At the r2SCAN+rVV10 level, C49 ZrSi2(010) on top of orthorhombic CaZrO3(010) shows a minimum atom–atom distance between film and substrate of 2.14 Å and an interface dipole of 0.581 eV.
At the r2SCAN+rVV10 level, AuSn3Se4 (#139) shows an Au–Se nearest-neighbor distance of 2.82 Å and a Sn–Se nearest-neighbor distance of 2.89 Å.